When NaInUCl6 [P-31c] is calculated with r²SCAN+U, the absolute value of eQV_zz/h at the indium nucleus is 3.69 MHz, the frequency of the uppermost In NQR line is 0.615 MHz, the Cl-site V<sub>zz</sub> is 4.08 ×10²¹ V/m², the η<sub>Q</sub>(Cl) is 0.67, the absolute value of eQV_zz/h at the chlorine nucleus is 8.06 MHz and the frequency of the uppermost Cl NQR line is 4.32 MHz.
We ran r²SCAN+SOC on L12 VNi<sub>3</sub> [Pm-3m] and found that its magnetization M is 0.28 Bohr magnetons per atom.
When HfRh<sub>4</sub>In<sub>2</sub>Si [P4/mmm] is calculated with optB88-vdW, the average volume per atom is 16.0 Å³ per atom.
When the fluorine vacancy (V<sub>F</sub>) in Na<sub>3</sub>ScF<sub>6</sub> [P2<sub>1</sub>/c] (at (0.15, 0.18, 0.45), Wyckoff 4e, for the growth condition that minimizes the defect's E<sub>f</sub>) is calculated with r²SCAN with HSE06 band edges, the formation energy E<sub>f</sub> of the defect with charge +1 for a Fermi level at the top of the valence band is -6.31 eV, the formation energy E<sub>f</sub> of the defect with charge 0 for a Fermi level at the top of the valence band is 1.05 eV and the formation energy E<sub>f</sub> of the defect with charge -1 for a Fermi level at the top of the valence band is 9.39 eV.
We ran r²SCAN+rVV10 shifted to the HSE06 gap on C<sub>17</sub>H<sub>14</sub>Cl<sub>2</sub>O<sub>4</sub> [P-1] and found that its refractive index extrapolated to infinite wavelength is 1.73, its optical dielectric constant is 2.99, its optical constant n at 589 nm is 1.76, its zero-frequency electronic birefringence Δn(0) is 0.157, its refractive-index anisotropy at 589 nm is 0.176 and its constringence is 29.
We ran HSE06 hybrid DFT on BeGa<sub>2</sub>O<sub>4</sub> [I-42d] and found that its theoretical E<sub>gap</sub> is 4.76 eV.
When TaTi [P4/nmm] (+3% biaxial strain in the (100) plane, other dimensions held) is calculated with BEEF-vdW, the density of states N(E) averaged over approximately E<sub>F</sub> ± 0.2 eV is 2.031 states/eV per atom, the average Fermi velocity is 2.987 10⁵ m/s, the energy relative to the unstrained structure is 26.80 meV per atom and the average of the two in-plane principal stresses (tension taken as positive) is 7.845 GPa.
We ran r²SCAN+rVV10 on Sr<sub>5</sub>CaS<sub>6</sub> [C2/m] (T/K = 300) and found that its median mean free path Λ of thermal energy carriers is 70 nm, its median phonon group velocity (heat-carrying modes) is 2.8 km s⁻¹ and its median lifetime of heat-carrying phonons is 24 ps.
When zirconium on the scandium site (Zr<sub>Sc</sub>) in ScAlTeO<sub>6</sub> [P-31c] is calculated with r²SCAN with HSE06 band edges, the unpaired-electron count n<sub>unp</sub> at a net charge of +1 is 0.00, the unpaired-electron count n<sub>unp</sub> at a net charge of 0 is 1 and the unpaired-electron count n<sub>unp</sub> at a net charge of -1 is 0.00.
We ran PET-OMAD-S (machine-learned potential) on Cu<sub>2</sub>InGaSe<sub>2</sub>Te<sub>2</sub> [C2] (under biaxial strain of +3% in the (001) plane) and found that its lowest zone-centre optic mode frequency (negative when imaginary) is 53.72 cm⁻¹.
When Ca<sub>2</sub>MnI<sub>6</sub> [P-31m] (at p = 1 GPa) is calculated with r²SCAN+rVV10, the largest on-site spin moment is 4.483 Bohr magnetons.
When C6H6N4O8 [P-1] is calculated with r²SCAN+rVV10, the stiffness coefficient c<sub>11</sub> is 36.3 GPa, the stiffness coefficient c<sub>12</sub> is 14.6 GPa, the stiffness coefficient c<sub>13</sub> is 5.3 GPa, the stiffness coefficient c<sub>22</sub> is 34.1 GPa, the stiffness coefficient c<sub>23</sub> is 15.3 GPa and the stiffness coefficient c<sub>33</sub> is 28.9 GPa.